Crystal & Symmetry & Method & Result \\
\hline
Cs2RbYCl6 & Pmmn & r²SCAN+rVV10 & number of electrons in occupied 5p states per Cs atom 6.0; normalized first moment of the occupied Cs 5p projected density of states about the VBM -6.03 eV; number of electrons in occupied 4p states per Rb atom 6.0; normalized first moment of the occupied Rb 4p projected density of states about the VBM -8.20 eV; number of electrons in occupied 4d states per Y atom 1.6; number of electrons in occupied 3p states per Cl atom 5.6 \\
rhombohedral K3LiU3S8 & R-3m, #166 & r²SCAN+rVV10 & number of electrons in occupied 3p states per K atom 6.0; normalized first moment of the occupied K 3p projected density of states about the VBM -14.30 eV; number of electrons in occupied 6d states per U atom 2.4; number of electrons in occupied 5f states per U atom 2.9; normalized first moment of the occupied U 5f projected density of states about the VBM -0.99 eV; number of electrons in occupied 3p states per S atom 4.7 \\
BaPt2Au4 & I4/mmm & DFT (r2SCAN) & number of electrons in occupied 5p states per Ba atom 6.0; centroid of the occupied Ba 5p PDOS (EF = 0) -13.08 eV; number of electrons in occupied 5d states per Pt atom 9.2; centroid of the occupied Pt 5d PDOS (EF = 0) -2.33 eV; number of electrons in occupied 5d states per Au atom 9.7; centroid of the occupied Au 5d PDOS (EF = 0) -4.17 eV \\
CsVI3 & P63/mmc & r²SCAN+U+rVV10 & number of electrons in occupied 5p states per Cs atom 6.0; normalized first moment of the occupied Cs 5p projected density of states about the VBM -8.11 eV; number of electrons in occupied 3d states per V atom 3.7; normalized first moment of the occupied V 3d projected density of states about the VBM -0.81 eV; number of electrons in occupied 5p states per I atom 5.5; normalized first moment of the occupied I 5p projected density of states about the VBM -2.13 eV \\
tetragonal LaScAg2 & P4/mmm, #123 & DFT (r2SCAN) & number of electrons in occupied 4d states per Ag atom 9.7; centroid of the occupied Ag 4d PDOS (EF = 0) -5.21 eV \\
Pd14AgZn & Amm2 & DFT (r2SCAN) & number of electrons in occupied 4d states per Pd atom 9.3; centroid of the occupied Pd 4d PDOS (EF = 0) -2.50 eV; number of electrons in occupied 4d states per Ag atom 9.8; centroid of the occupied Ag 4d PDOS (EF = 0) -4.42 eV; number of electrons in occupied 3d states per Zn atom 10; centroid of the occupied Zn 3d PDOS (EF = 0) -7.00 eV \\
monoclinic ordered Ba3AsSe0.5S0.5 & P21/c, #14 & r²SCAN+rVV10 & number of electrons in occupied 4p states per Se atom 5.5; normalized first moment of the occupied Se 4p projected density of states about the VBM -3.59 eV; number of electrons in occupied 3p states per S atom 5.5; normalized first moment of the occupied S 3p projected density of states about the VBM -3.82 eV \\
hcp Xe & P63/mmc & r²SCAN+rVV10 & number of electrons in occupied 5p states per Xe atom 6.0; normalized first moment of the occupied Xe 5p projected density of states about the VBM -0.75 eV \\
Hf6InN & R-3 & DFT (r2SCAN) & number of electrons in occupied 2p states per N atom 4.1; centroid of the occupied N 2p PDOS (EF = 0) -5.40 eV \\
monoclinic (NH4)2MoO4 & C2/m, #12 & r²SCAN+rVV10 & number of electrons in occupied 2p states per N atom 4.2; normalized first moment of the occupied N 2p projected density of states about the VBM -6.49 eV; number of electrons in occupied 1s states per H atom 0.4; normalized first moment of the occupied H 1s projected density of states about the VBM -6.57 eV; number of electrons in occupied 4d states per Mo atom 3.5; normalized first moment of the occupied Mo 4d projected density of states about the VBM -2.97 eV \\
tetragonal MgMnAs & P4/nmm, #129 & DFT (r2SCAN) & number of electrons in occupied 3d states per Mn atom 5.8; centroid of the occupied Mn 3d PDOS (EF = 0) -3.05 eV; number of electrons in occupied 4s states per As atom 1.7; centroid of the occupied As 4s PDOS (EF = 0) -12.26 eV; number of electrons in occupied 4p states per As atom 4.6; centroid of the occupied As 4p PDOS (EF = 0) -4.27 eV \\
trigonal Rh2PtGa3 & P-3m1, #164 & DFT (r2SCAN) & number of electrons in occupied 4p states per Ga atom 2.1; centroid of the occupied Ga 4p PDOS (EF = 0) -5.07 eV \\
tetragonal La2MnZnC & P4/mmm, #123 & DFT (r2SCAN) & number of electrons in occupied 3d states per Zn atom 10; centroid of the occupied Zn 3d PDOS (EF = 0) -7.14 eV; number of electrons in occupied 2p states per C atom 3.4; centroid of the occupied C 2p PDOS (EF = 0) -2.39 eV \\
Hf2ZrV9 & R-3m & DFT (r2SCAN) & number of electrons in occupied 5d states per Hf atom 3.1; centroid of the occupied Hf 5d PDOS (EF = 0) -1.28 eV; number of electrons in occupied 4d states per Zr atom 3.0; centroid of the occupied Zr 4d PDOS (EF = 0) -1.44 eV; number of electrons in occupied 3d states per V atom 4.0; centroid of the occupied V 3d PDOS (EF = 0) -1.32 eV \\
monoclinic C6H5O3N & P21, #4 & r²SCAN+rVV10 & number of electrons in occupied 2p states per C atom 2.6; normalized first moment of the occupied C 2p projected density of states about the VBM -5.44 eV; number of electrons in occupied 1s states per H atom 0.6; normalized first moment of the occupied H 1s projected density of states about the VBM -6.59 eV; number of electrons in occupied 2p states per O atom 4.7; normalized first moment of the occupied O 2p projected density of states about the VBM -3.18 eV \\
triclinic C13H12N4O9S & P-1, #2 & r²SCAN+rVV10 & number of electrons in occupied 2p states per N atom 3.0; normalized first moment of the occupied N 2p projected density of states about the VBM -6.77 eV; number of electrons in occupied 3p states per S atom 1.6; normalized first moment of the occupied S 3p projected density of states about the VBM -7.02 eV \\
In2AlAs3 & I-4m2 & r²SCAN+rVV10 & number of electrons in occupied 4p states per As atom 3.8; normalized first moment of the occupied As 4p projected density of states about the VBM -2.64 eV \\
Ba2BiMnO6 & Fm-3m & r²SCAN+U & number of electrons in occupied 3d states per Mn atom 4.9; centroid of the occupied Mn 3d PDOS (EF = 0) -4.20 eV; number of electrons in occupied 2p states per O atom 5.1; centroid of the occupied O 2p PDOS (EF = 0) -2.89 eV \\
monoclinic SrCa2Ni & C2/m, #12 & DFT (r2SCAN) & number of electrons in occupied 3d states per Ni atom 9.1; centroid of the occupied Ni 3d PDOS (EF = 0) -1.40 eV \\
tetragonal LaPt2CuAl & I-4m2, #119 & DFT (r2SCAN) & number of electrons in occupied 5d states per La atom 2.1; centroid of the occupied La 5d PDOS (EF = 0) -3.04 eV; number of electrons in occupied 4f states per La atom 0.2; centroid of the occupied La 4f PDOS (EF = 0) -2.43 eV; number of electrons in occupied 5d states per Pt atom 9.1; centroid of the occupied Pt 5d PDOS (EF = 0) -3.65 eV \\
rhombohedral Ni2PdSi4 & R-3m, #166 & DFT (r2SCAN) & number of electrons in occupied 3d states per Ni atom 8.9; centroid of the occupied Ni 3d PDOS (EF = 0) -3.26 eV; number of electrons in occupied 4d states per Pd atom 9.2; centroid of the occupied Pd 4d PDOS (EF = 0) -3.65 eV; number of electrons in occupied 3p states per Si atom 2.8; centroid of the occupied Si 3p PDOS (EF = 0) -4.44 eV \\
tetragonal V2CoB2 & P4/mbm, #127 & DFT (r2SCAN) & number of electrons in occupied 3d states per V atom 3.9; centroid of the occupied V 3d PDOS (EF = 0) -2.75 eV; number of electrons in occupied 3d states per Co atom 7.6; centroid of the occupied Co 3d PDOS (EF = 0) -3.17 eV; number of electrons in occupied 2p states per B atom 2.7; centroid of the occupied B 2p PDOS (EF = 0) -4.39 eV \\
skutterudite IrP3 & Im-3, #204 & DFT (r2SCAN) & number of electrons in occupied 5d states per Ir atom 7.7; normalized first moment of the occupied Ir 5d projected density of states about the VBM -4.64 eV; number of electrons in occupied 3p states per P atom 3.4; normalized first moment of the occupied P 3p projected density of states about the VBM -5.46 eV \\
trigonal InTiNbO6 & P-31c, #163 & DFT (r2SCAN) & number of electrons in occupied 5s states per In atom 0.5; normalized first moment of the occupied In 5s projected density of states about the VBM -5.00 eV; number of electrons in occupied 5p states per In atom 0.6; normalized first moment of the occupied In 5p projected density of states about the VBM -3.53 eV; number of electrons in occupied 3d states per Ti atom 1.9; normalized first moment of the occupied Ti 3d projected density of states about the VBM -2.97 eV \\